{"compound": "cubic PdPtCuIn", "space_group": "F-43m", "method": "r2SCAN meta-GGA", "average QTAIM atomic volume of Pd [Å^3]": 16.5, "average QTAIM atomic volume of Pt [Å^3]": 19.7, "average QTAIM atomic volume of Cu [Å^3]": 11.5, "average QTAIM atomic volume of In [Å^3]": 13.9}
{"compound": "LaY3S6", "space_group": "P21/m", "method": "r2SCAN meta-GGA", "average QTAIM atomic volume of La [Å^3]": 20.7, "average QTAIM atomic volume of Y [Å^3]": 14.6, "average QTAIM atomic volume of S [Å^3]": 29.5}
{"compound": "tetragonal Y2Ni2Ir2P3", "space_group": "I-4m2", "method": "r2SCAN meta-GGA", "average QTAIM atomic volume of Y [Å^3]": 14.0, "average QTAIM atomic volume of Ni [Å^3]": 15.3, "average QTAIM atomic volume of Ir [Å^3]": 17.4, "average QTAIM atomic volume of P [Å^3]": 16.2}
{"compound": "hexagonal Ca3FeN3", "space_group": "P63/m", "method": "r2SCAN meta-GGA", "average QTAIM atomic volume of Ca [Å^3]": 13.5, "average QTAIM atomic volume of Fe [Å^3]": 14.2, "average QTAIM atomic volume of N [Å^3]": 18.5}
{"compound": "tolbachite (CuCl2)", "space_group": "C2/m", "method": "r²SCAN+U+rVV10", "average QTAIM atomic volume of Cu [Å^3]": 10.9, "average QTAIM atomic volume of Cl [Å^3]": 26.2}
{"compound": "orthorhombic Fe6AlSi5", "space_group": "Immm", "method": "r2SCAN meta-GGA", "average QTAIM atomic volume of Fe [Å^3]": 11.6, "average QTAIM atomic volume of Al [Å^3]": 3.8, "average QTAIM atomic volume of Si [Å^3]": 10.0}
{"compound": "hexagonal NbVCP", "space_group": "P63mc", "method": "r2SCAN meta-GGA", "average QTAIM atomic volume of Nb [Å^3]": 11.8, "average QTAIM atomic volume of V [Å^3]": 8.5, "average QTAIM atomic volume of C [Å^3]": 11.4, "average QTAIM atomic volume of P [Å^3]": 17.7}
{"compound": "orthorhombic Mg7Rh2Sn2", "space_group": "Immm", "method": "r2SCAN meta-GGA", "average QTAIM atomic volume of Mg [Å^3]": 7.3, "average QTAIM atomic volume of Rh [Å^3]": 42.8, "average QTAIM atomic volume of Sn [Å^3]": 39.3}
{"compound": "monoclinic C12H16O2", "space_group": "P21/c", "method": "r²SCAN+rVV10", "average QTAIM atomic volume of C [Å^3]": 7.9, "average QTAIM atomic volume of H [Å^3]": 6.2, "average QTAIM atomic volume of O [Å^3]": 17.5}
{"compound": "monoclinic LiSn(NH2)3", "space_group": "P21/c", "method": "r²SCAN+rVV10", "average QTAIM atomic volume of Li [Å^3]": 3.2, "average QTAIM atomic volume of Sn [Å^3]": 30.1, "average QTAIM atomic volume of N [Å^3]": 18.3, "average QTAIM atomic volume of H [Å^3]": 4.6}
{"compound": "tetragonal NbPdAl", "space_group": "I4mm", "method": "r2SCAN meta-GGA", "average QTAIM atomic volume of Nb [Å^3]": 17.0, "average QTAIM atomic volume of Pd [Å^3]": 20.2, "average QTAIM atomic volume of Al [Å^3]": 9.3}
{"compound": "triclinic KHg2RuCl8", "space_group": "P-1", "method": "r²SCAN+rVV10", "average QTAIM atomic volume of K [Å^3]": 22.1, "average QTAIM atomic volume of Hg [Å^3]": 20.7, "average QTAIM atomic volume of Ru [Å^3]": 13.1, "average QTAIM atomic volume of Cl [Å^3]": 30.0}
{"compound": "tetragonal CeAu2Al2", "space_group": "P4/nmm", "method": "r2SCAN meta-GGA", "average QTAIM atomic volume of Ce [Å^3]": 21.6, "average QTAIM atomic volume of Au [Å^3]": 31.4, "average QTAIM atomic volume of Al [Å^3]": 8.8}
{"compound": "tetragonal Ca2ZnIn", "space_group": "P4/mmm", "method": "r2SCAN meta-GGA", "average QTAIM atomic volume of Ca [Å^3]": 15.6, "average QTAIM atomic volume of Zn [Å^3]": 33.5, "average QTAIM atomic volume of In [Å^3]": 41.6}
{"compound": "Sc2Mg2Ag", "space_group": "I4/mmm", "method": "r2SCAN meta-GGA", "average QTAIM atomic volume of Sc [Å^3]": 15.1, "average QTAIM atomic volume of Mg [Å^3]": 24.7, "average QTAIM atomic volume of Ag [Å^3]": 30.2}
{"compound": "orthorhombic Sc3B4", "space_group": "Immm", "method": "r2SCAN meta-GGA", "average QTAIM atomic volume of Sc [Å^3]": 10.8, "average QTAIM atomic volume of B [Å^3]": 12.8}
{"compound": "trigonal Ta3Mn8Ga", "space_group": "P3m1", "method": "r2SCAN meta-GGA", "average QTAIM atomic volume of Ta [Å^3]": 15.8, "average QTAIM atomic volume of Mn [Å^3]": 12.8, "average QTAIM atomic volume of Ga [Å^3]": 15.1}
{"compound": "C16H26Cl2CoN2O2", "space_group": "P-1", "method": "r²SCAN+rVV10", "average QTAIM atomic volume of N [Å^3]": 12.6, "average QTAIM atomic volume of H [Å^3]": 5.8, "average QTAIM atomic volume of Co [Å^3]": 9.9, "average QTAIM atomic volume of C [Å^3]": 10.3, "average QTAIM atomic volume of O [Å^3]": 12.9, "average QTAIM atomic volume of Cl [Å^3]": 30.2}
{"compound": "AcScTeO6", "space_group": "P312", "method": "r2SCAN meta-GGA", "average QTAIM atomic volume of Sc [Å^3]": 8.4, "average QTAIM atomic volume of Ac [Å^3]": 22.9, "average QTAIM atomic volume of Te [Å^3]": 8.4, "average QTAIM atomic volume of O [Å^3]": 15.5}
{"compound": "tetragonal indium antimonate", "space_group": "I41md", "method": "r2SCAN meta-GGA", "average QTAIM atomic volume of In [Å^3]": 11.4, "average QTAIM atomic volume of Sb [Å^3]": 9.3, "average QTAIM atomic volume of O [Å^3]": 13.2}
{"compound": "tetragonal Ca2Au3Zn4Al", "space_group": "P-4m2", "method": "r2SCAN meta-GGA", "average QTAIM atomic volume of Ca [Å^3]": 14.2, "average QTAIM atomic volume of Au [Å^3]": 28.1, "average QTAIM atomic volume of Zn [Å^3]": 17.1, "average QTAIM atomic volume of Al [Å^3]": 14.0}
{"compound": "SrAmO4", "space_group": "Pbcm", "method": "r2SCAN meta-GGA", "average QTAIM atomic volume of Sr [Å^3]": 16.7, "average QTAIM atomic volume of Am [Å^3]": 13.8, "average QTAIM atomic volume of O [Å^3]": 14.2}
{"compound": "orthorhombic TlMnZrTe3", "space_group": "Cmcm", "method": "r²SCAN+rVV10", "average QTAIM atomic volume of Tl [Å^3]": 29.6, "average QTAIM atomic volume of Mn [Å^3]": 14.8, "average QTAIM atomic volume of Zr [Å^3]": 15.9, "average QTAIM atomic volume of Te [Å^3]": 37.6}
{"compound": "hexagonal HfZr5", "space_group": "P6/mmm", "method": "r2SCAN meta-GGA", "average QTAIM atomic volume of Hf [Å^3]": 22.0, "average QTAIM atomic volume of Zr [Å^3]": 23.1}